{"compound": "trigonal ordered W0.25Mo0.75SeS", "space_group": "P3m1", "system": "at 300 K", "method": "r2SCAN+rVV10", "size of cubic forces relative to harmonic forces in per cent for classical thermal motion": 12, "percentage share of four-phonon interactions in the scattering of heat-conducting phonons": 2, "coherence contribution to lattice thermal conductivity in percent": 0.00}
{"compound": "C10H8CdN6S2", "space_group": "Cmce", "method": "r2SCAN+rVV10", "Pugh's ratio B/G": 2.11, "longitudinal sound velocity [km s⁻¹]": 3.52, "vt [km s⁻¹]": 1.90, "average sound velocity [km s⁻¹]": 2.12, "Debye characteristic temperature [K]": 277, "lower limit of lattice thermal conductivity [W/m-K]": 0.78}
{"compound": "cubic FeMn2Ti3N", "space_group": "F-43m", "system": "double counting: fixed, bands: pbesol, kelvin: 600", "method": "PBEsol+DMFT at 600 K with a fixed double counting, paramagnetic", "DMFT spectral gap in the paramagnetic state [eV]": 0.0, "mass renormalisation factor within DMFT": 1.70, "linear specific-heat coefficient γ (DMFT, per f.u.) [mJ/(mol K²)]": 34.0, "largest dynamically screened local magnetic moment along a single axis in the paramagnetic phase (DMFT) [Bohr magnetons]": 0.87, "largest equal-time local moment along one axis in DMFT [Bohr magnetons]": 2.27}
{"compound": "CdInGaSe2Te2", "space_group": "C2", "system": "+2.4% uniaxial strain along [001]", "method": "r2SCAN+SOC", "calculated band-gap energy [eV]": 1.24}
{"compound": "tetragonal Bi2SnZn", "space_group": "I-42d", "method": "DFT-PBEsol", "formation enthalpy [eV atom⁻¹]": 0.11}
{"compound": "monoclinic La4N2Te3", "space_group": "C2/m", "method": "r2SCAN+rVV10", "B0 [GPa]": 48}
{"compound": "MgAl6O10", "space_group": "Cm", "method": "r2SCAN + SOC", "valence-band spin splitting [meV]": 1, "conduction-electron spin splitting [meV]": 0.00}
{"compound": "monoclinic In2MgTe2Se2", "space_group": "C2", "system": "positive charge carriers (holes)", "method": "r2SCAN + SOC", "largest ratio of power factor to scattering time at 300 K [×10¹⁰ W/(m K² s)]": 14, "largest ratio of power factor to scattering time at 600 K [×10¹⁰ W/(m K² s)]": 33, "largest ratio of power factor to scattering time at 900 K [×10¹⁰ W/(m K² s)]": 47}
{"compound": "monoclinic Tb2NdK3S6", "space_group": "C2/m", "method": "r2SCAN+rVV10", "electron DOS mass mde [m_e]": 1.4, "effective conduction band density of states (300 K) [per cm³]": 4.1e+19, "splitting between the lowest and second-lowest conduction bands [eV]": 0.46, "effective mass (holes) [m_e]": 0.91, "density-of-states mass md* for holes [m_e]": 1.7, "valence band effective density of states Nv at 300 K [per cm³]": 5.4e+19}
{"compound": "tetragonal Au4Cu2La", "space_group": "I4/mmm", "method": "DFT-r2SCAN", "real part of the relative permittivity at 633 nm": -8.4, "imaginary dielectric function ε2(633 nm)": 14}
{"compound": "cubic MoNi3Te4", "space_group": "P-43m", "method": "DFT-r2SCAN", "Fermi-level density of states [per eV per atom]": 0.67}
{"compound": "CaLaRh4Ge4", "space_group": "P4/mmm", "method": "DFT-r2SCAN", "n(Ge 4s) per atom summed over filled states": 1.4, "Ge 4s-band center vs. EF (occupied states) [eV]": -9.38, "n(Ge 4p) per atom summed over filled states": 2.8, "Ge 4p-band center vs. EF (occupied states) [eV]": -3.68}
{"compound": "AsSe2", "space_group": "C2/m", "system": "holes", "method": "HSE06 + SOC", "Seebeck coefficient α for a doping density of 1e+18/cm³ at 600 K [μV K⁻¹]": 663, "Seebeck coefficient α for a doping density of 1e+19/cm³ at 600 K [μV K⁻¹]": 465, "Seebeck coefficient α for a doping density of 1e+20/cm³ at 600 K [μV K⁻¹]": 270, "Seebeck coefficient α for a doping density of 1e+21/cm³ at 600 K [μV K⁻¹]": 100}
{"compound": "tetragonal Ga2Sc3", "space_group": "I4/mcm", "method": "DFT-r2SCAN", "average net Bader charge per Sc atom [e]": 1.42, "average net Bader charge per Ga atom [e]": -2.13}
{"compound": "tetragonal Mg5La4Ca", "space_group": "P4/mmm", "method": "DFT-r2SCAN", "elastic stiffness constant C11 [GPa]": 44.4, "elastic stiffness constant C12 [GPa]": 28.8, "elastic stiffness constant C13 [GPa]": 24.6, "elastic stiffness constant C33 [GPa]": 40.7, "elastic stiffness constant C44 [GPa]": 31.8, "elastic stiffness constant C66 [GPa]": 36.7}
{"compound": "tetragonal GaHg2CuTe4", "space_group": "I-42m", "system": "at 300 K", "method": "r2SCAN+rVV10", "cutoff frequency for 50% of the phonon heat transport [cm^-1]": 27, "cutoff frequency for 90% of the phonon heat transport [cm^-1]": 75}
{"compound": "Sr2MnSn2O8", "space_group": "C2/m", "system": "at 300 K", "method": "r2SCAN+U", "lattice heat conductivity [W/m-K]": 9.8, "lattice contribution to thermal conductivity in the isotopically pure limit [W/m-K]": 9.9, "lattice thermal conductivity including grain-boundary scattering (100 nm grains) [W/m-K]": 5.2, "lattice thermal diffusivity [mm²/s]": 4.3, "ρc_v [MJ/(m³ K)]": 2.29, "heat-capacity-weighted anharmonic linewidth-to-frequency ratio in percent": 1.3}
{"compound": "Zr5CuBi3", "space_group": "P63/mcm", "system": "(10-10) surface, ending in Bi over Zr", "method": "DFT-r2SCAN", "vacuum work function [eV]": 4.01}
{"compound": "orthorhombic ZrTe3", "space_group": "Cmcm", "system": "at 4.5 GPa", "observed": "ZrTe3 (monoclinic, P21/m) at ambient pressure: band gap 0 eV (a metal, no gap)", "method": "revTPSS", "calculated band-gap energy [eV]": 0.00}
{"compound": "rhombohedral CoCu7SrBa7O24", "space_group": "R3m", "method": "DFT-r2SCAN", "total magnetic moment per atom [μB/atom]": 0.14}
{"compound": "tetragonal Cu3Ni4", "space_group": "I4/mmm", "method": "PBEsol+DMFT", "long-time d-shell moment in the paramagnet (maximum over sites) [Bohr magnetons]": 0.286, "maximum short-time (τ = 0) d-shell moment [Bohr magnetons]": 1.013, "quasiparticle mass renormalisation": 2.112}
{"compound": "FeSi-type RuGe", "system": "In_Ge center", "method": "DFT-HSE06", "acceptor level (0/-) above Ev [eV]": 0.00, "acceptor level (0/-) below Ec [eV]": 0.61}
{"compound": "monoclinic Ca4LaO10B3", "space_group": "Cm", "method": "DFT-r2SCAN", "avg. Bader vol. (Ca) [Å³]": 12.0, "avg. Bader vol. (La) [Å³]": 18.5, "avg. Bader vol. (B) [Å³]": 1.6, "avg. Bader vol. (O) [Å³]": 16.1}
{"compound": "rhombohedral Bi6AuAg", "space_group": "R-3", "method": "r2SCAN+rVV10", "calculated SOC-corrected band gap [eV]": 0.00}